Simulation summary

Crystal	Symmetry	Functional	Volume of the unit cell [Å³]	Number of formula units Z	Volume per atom [Å³]
Au₁₀CuPd	#12	DFT (PBEsol)	391.7	2	16.32